DFT results

Sr2CoGe2 (C2/m) by r²SCAN -> Bader volume averaged over Sr sites 20.7 Å3, Bader volume averaged over Co sites 18.3 Å3, Bader volume averaged over Ge sites 31.4 Å3
Sm3AgSiS7 (P6_3) by r²SCAN -> Bader volume averaged over Ag sites 17.2 Å3, Bader volume averaged over Sm sites 17.7 Å3, Bader volume averaged over Si sites 5.4 Å3, Bader volume averaged over S sites 26.0 Å3
Ni8As2P (Immm) by r²SCAN -> Bader volume averaged over Ni sites 10.6 Å3, Bader volume averaged over As sites 14.3 Å3, Bader volume averaged over P sites 12.6 Å3
Hg (mercury) (P6/mmm) by r²SCAN -> Bader volume averaged over Hg sites 27.1 Å3
NiRuZnGe (Pmmm) by r²SCAN -> Bader volume averaged over Ni sites 11.8 Å3, Bader volume averaged over Ru sites 15.6 Å3, Bader volume averaged over Zn sites 10.4 Å3, Bader volume averaged over Ge sites 13.0 Å3
Ba2Ac2S5 (Cmce) by r²SCAN+rVV10 -> Bader volume averaged over Ba sites 27.3 Å3, Bader volume averaged over Ac sites 23.5 Å3, Bader volume averaged over S sites 31.1 Å3
BaEu6H2Si3B6O26 (P6mm) by r²SCAN -> Bader volume averaged over Ba sites 24.1 Å3, Bader volume averaged over Eu sites 14.8 Å3, Bader volume averaged over H sites 1.9 Å3, Bader volume averaged over Si sites 2.7 Å3, Bader volume averaged over B sites 1.2 Å3, Bader volume averaged over O sites 13.3 Å3
LaRhGe2 (Cmcm) by r²SCAN -> Bader volume averaged over La sites 22.1 Å3, Bader volume averaged over Rh sites 20.1 Å3, Bader volume averaged over Ge sites 20.2 Å3
TiAuGa2 (Cmcm) by r²SCAN -> Bader volume averaged over Ti sites 11.2 Å3, Bader volume averaged over Au sites 21.9 Å3, Bader volume averaged over Ga sites 16.1 Å3
SrPdSn2Ge (I4mm) by r²SCAN -> Bader volume averaged over Sr sites 20.1 Å3, Bader volume averaged over Pd sites 24.2 Å3, Bader volume averaged over Sn sites 25.9 Å3, Bader volume averaged over Ge sites 25.2 Å3
Ga5Al (Cmmm) by r²SCAN -> Bader volume averaged over Ga sites 18.0 Å3, Bader volume averaged over Al sites 14.3 Å3
FeAu3 (P4/mmm) by r²SCAN -> Bader volume averaged over Fe sites 10.9 Å3, Bader volume averaged over Au sites 18.2 Å3
CrNi9Cu2 (P4/mmm) by r²SCAN -> Bader volume averaged over Cr sites 9.5 Å3, Bader volume averaged over Ni sites 11.0 Å3, Bader volume averaged over Cu sites 10.5 Å3
Ca2MgSn8 (P4/mmm) by r²SCAN -> Bader volume averaged over Ca sites 14.4 Å3, Bader volume averaged over Mg sites 7.6 Å3, Bader volume averaged over Sn sites 32.6 Å3
Sr2In3Ge2 (C2/m) by r²SCAN -> Bader volume averaged over Sr sites 20.1 Å3, Bader volume averaged over In sites 29.7 Å3, Bader volume averaged over Ge sites 29.7 Å3
ordered LaMg0.5Zn0.5 (P4/mmm) by r²SCAN -> Bader volume averaged over La sites 28.9 Å3, Bader volume averaged over Mg sites 29.2 Å3, Bader volume averaged over Zn sites 28.3 Å3